Computed values

Q: What does HISS give for Cs3 O8 S2 Tl1 [P-3m1, #164]?
A: The computed band gap by HISS is 6.45 eV and the computed excess of the least direct gap over the band gap by HISS is 0.38 eV.

Q: What does r2SCAN+rVV10 give for hexagonal CuScO2(10-10) deposited on tetragonal OsAl2(001)?
A: The work of separation is 2.03 J/m², the shortest distance across is 1.80 Å and the interface dipole is 0.56 eV.

Q: What does hybrid DFT (HSE06) give for F-43m CdSe(110) on P-4m2 CdZnTe2(112) [zincblende (110)] (remark: not checked against measurements)?
A: The valence offset (film less substrate) is -0.89 eV and the conduction offset (film less substrate) is -1.04 eV.

Task: estimate the r2SCAN+SOC result for Ag1 Cu1 In2 Te4 [I-4, #82] (remark: The undoped crystal's own electrons and holes change the coefficient by 10 μV/K or more up to 10¹⁸ per cm³ at 600 K and up to 10¹⁹ at 900 K, and the second set's often at heavier doping and lower temperature too. Those values, of which some even have their sign reversed, hang on the gap, and on giving electrons and holes the same relaxation time. r2SCAN usually makes a gap too narrow. HSE06 gives these bands a gap of 0.75 eV).
Answer: undoped Seebeck coefficient with scattering by density of states (300 K) -464 μV/K, undoped Seebeck coefficient with scattering by density of states (600 K) -222 μV/K and undoped Seebeck coefficient with scattering by density of states (900 K) -150 μV/K

Q: What does r2SCAN+rVV10 give for the (001) surface plane of F2 O6 S2 Sn1 [P21/c, #14] (O-terminated, with F beneath)?
A: The surface energy is 0.29 J/m².

Task: estimate the r2SCAN+rVV10 result for hexagonal Pm(0001) deposited on tetragonal HfO2(101).
Answer: shortest distance across 2.50 Å and interface dipole 0.92 eV

Task: estimate the DFT (r2SCAN) result for Sb1 Sc2 Se1 [R-3m, #166].
Answer: shear modulus 47.4 GPa, Young's modulus 118 GPa, Poisson ratio 0.24, density 5.28 g/cm³, hydrostatic bulk modulus 76.4 GPa and universal anisotropy index 0.77

Q: What does DFT (r2SCAN) give for Ag1 Hf1 Ni4 [F-43m, #216]?
A: The elastic constant (C11) is 305 GPa, the elastic constant (C12) is 142 GPa and the elastic constant (C44) is 104 GPa.

Task: estimate the r2SCAN shifted to the HSE06 gap result for Ag1 Ba1 C2 O6 [C2/c, #15].
Answer: computed onset above band gap 0.01 eV, onset of direct absorption at 10 per μm 1.59 eV and efficiency of an ideal solar cell 0.5 μm thick by direct absorption 30.7 %

Task: estimate the r2SCAN+rVV10 result for Ag3 In1 Te4 Ti1 [P-43m, #215].
Answer: energy above hull 150 meV/atom, cohesive energy 3.28 eV/atom, density 5.68 g/cm³ and formation energy with spin-orbit coupling -0.264 eV/atom

Q: What does hybrid DFT (HSE06) give for Ca6 In2 O1 [Fm-3m, #225]?
A: The computed band gap is 0.00 eV.

Q: What does rev-vdW-DF2 give for LiSbO2 [P21/m]?
A: The volume is 14.5 Å³ per atom.